First-principles data

PBE+D3(BJ) predicts that tetragonal MgIn3 (space group I4/mmm) has a unit cell volume of 192.3 Å³ and a number of formula units Z of 2.